Calculated properties

PBEsol+DMFT run on Ti2WCr3C6 in C2/m, -3% uniaxial strain along [010] finished: electronic specific heat coefficient C_el/T = 37.08 mJ/(mol K²)
PBEsol+DMFT run on SrNbO3 in Pnma, (100) surface, 5.7 Å film finished: electronic specific heat coefficient C_el/T = 7.385 mJ/(mol K²)
PBEsol+DMFT run on FeYB in P4/nmm, (100)-oriented surface, 12.3 Å film finished: electronic specific heat coefficient C_el/T = 11.676 mJ/(mol K²)
PBEsol+DMFT run on PdNiPt8 in P4/m, -0.8% biaxial strain in the (001) plane finished: electronic specific heat coefficient C_el/T = 48.22 mJ/(mol K²)
PBEsol+DMFT run on MAX-phase GaMo2C, -0.75% uniaxial strain along [11-20] finished: electronic specific heat coefficient C_el/T = 6.156 mJ/(mol K²)
PBEsol+DMFT run on AgNiCo3Nb in Cc finished: electronic specific heat coefficient C_el/T = 32.652 mJ/(mol K²)
PBEsol+DMFT run on Co2Cu7Sn3 in Imm2 finished: electronic specific heat coefficient C_el/T = 22.58 mJ/(mol K²)
PBEsol+DMFT run on MoAl in Pmma finished: electronic specific heat coefficient C_el/T = 2.894 mJ/(mol K²)